Calculated properties

Tm3Cu4Ge4 (Immm); r2SCAN; mean Bader basin volume (Tm): 15.1 Å³; mean Bader basin volume (Cu): 14.2 Å³; mean Bader basin volume (Ge): 20.9 Å³
V4InGaC2 (P-6m2); r2SCAN; mean Bader basin volume (V): 9.7 Å³; mean Bader basin volume (In): 21.2 Å³; mean Bader basin volume (Ga): 18.3 Å³; mean Bader basin volume (C): 10.9 Å³
SrCaSn2O6 (Pmn21); r2SCAN; mean Bader basin volume (Sr): 15.5 Å³; mean Bader basin volume (Ca): 11.9 Å³; mean Bader basin volume (Sn): 9.7 Å³; mean Bader basin volume (O): 13.6 Å³
SrCa7Mn8O21 (P1); r²SCAN+U; mean Bader basin volume (Sr): 15.6 Å³; mean Bader basin volume (Ca): 11.7 Å³; mean Bader basin volume (Mn): 8.7 Å³; mean Bader basin volume (O): 12.9 Å³
Zr4Ru7Si6 (Im-3m); r2SCAN; mean Bader basin volume (Zr): 12.6 Å³; mean Bader basin volume (Ru): 17.2 Å³; mean Bader basin volume (Si): 14.6 Å³
KPuF6 (P-31c); r²SCAN+U; mean Bader basin volume (K): 20.0 Å³; mean Bader basin volume (Pu): 14.7 Å³; mean Bader basin volume (F): 17.9 Å³
MgMnSnF6 (P312); r²SCAN+U; mean Bader basin volume (Mg): 4.5 Å³; mean Bader basin volume (Mn): 10.1 Å³; mean Bader basin volume (Sn): 20.2 Å³; mean Bader basin volume (F): 15.6 Å³
Ruddlesden-Popper Ca2LaMn2O7 (I4/mmm); r²SCAN+U; mean Bader basin volume (Ca): 12.0 Å³; mean Bader basin volume (La): 16.9 Å³; mean Bader basin volume (Mn): 6.7 Å³; mean Bader basin volume (O): 12.5 Å³
LiHgZn2F8 (Cmmm); r2SCAN; mean Bader basin volume (Li): 3.1 Å³; mean Bader basin volume (Hg): 15.9 Å³; mean Bader basin volume (Zn): 8.6 Å³; mean Bader basin volume (F): 14.2 Å³
SrMg3Pd (P21/m); r2SCAN; mean Bader basin volume (Sr): 21.1 Å³; mean Bader basin volume (Mg): 19.4 Å³; mean Bader basin volume (Pd): 45.1 Å³
benzene (Pbca); r²SCAN+rVV10; mean Bader basin volume (C): 11.6 Å³; mean Bader basin volume (H): 6.4 Å³
InCrAsO6 (P42nm); r²SCAN+U; mean Bader basin volume (In): 10.8 Å³; mean Bader basin volume (Cr): 7.1 Å³; mean Bader basin volume (As): 6.0 Å³; mean Bader basin volume (O): 11.6 Å³
TaNbFe2Sb2 (Pm); r2SCAN; mean Bader basin volume (Ta): 15.6 Å³; mean Bader basin volume (Nb): 15.2 Å³; mean Bader basin volume (Fe): 14.1 Å³; mean Bader basin volume (Sb): 22.3 Å³
Rb2CoTe2 (Ibam); r²SCAN+rVV10; mean Bader basin volume (Rb): 31.2 Å³; mean Bader basin volume (Co): 15.5 Å³; mean Bader basin volume (Te): 53.7 Å³
HfTiMo4 (F-43m); r2SCAN; mean Bader basin volume (Hf): 14.9 Å³; mean Bader basin volume (Ti): 11.6 Å³; mean Bader basin volume (Mo): 19.4 Å³
C7H9AuCl2N (C2/m); r²SCAN+rVV10; mean Bader basin volume (N): 11.1 Å³; mean Bader basin volume (H): 6.2 Å³; mean Bader basin volume (Au): 21.4 Å³; mean Bader basin volume (C): 9.9 Å³; mean Bader basin volume (Cl): 30.1 Å³
Y4IrTe2S (P2/m); r²SCAN+rVV10; mean Bader basin volume (Y): 16.0 Å³; mean Bader basin volume (Ir): 35.5 Å³; mean Bader basin volume (Te): 39.8 Å³; mean Bader basin volume (S): 28.9 Å³
4H-aluminium nitride; r2SCAN; mean Bader basin volume (Al): 3.8 Å³; mean Bader basin volume (N): 17.1 Å³
K2Cd3O4 (C2/c); r2SCAN; mean Bader basin volume (K): 19.3 Å³; mean Bader basin volume (Cd): 17.8 Å³; mean Bader basin volume (O): 15.8 Å³
Ba2Pt3AuGe4 (P-4m2); r2SCAN; mean Bader basin volume (Ba): 23.7 Å³; mean Bader basin volume (Pt): 24.4 Å³; mean Bader basin volume (Au): 23.0 Å³; mean Bader basin volume (Ge): 17.3 Å³
SrLa3Al8 (P3m1); r2SCAN; mean Bader basin volume (Sr): 18.7 Å³; mean Bader basin volume (La): 24.0 Å³; mean Bader basin volume (Al): 22.8 Å³
Li5CeTe4 (Immm); r²SCAN+rVV10; mean Bader basin volume (Li): 4.3 Å³; mean Bader basin volume (Ce): 22.4 Å³; mean Bader basin volume (Te): 57.1 Å³
Y6TiBi2 (P-62m); r²SCAN+rVV10; mean Bader basin volume (Y): 21.8 Å³; mean Bader basin volume (Ti): 43.5 Å³; mean Bader basin volume (Bi): 45.1 Å³
Ce2N2H (P-3m1); r2SCAN; mean Bader basin volume (Ce): 18.7 Å³; mean Bader basin volume (N): 15.2 Å³; mean Bader basin volume (H): 9.8 Å³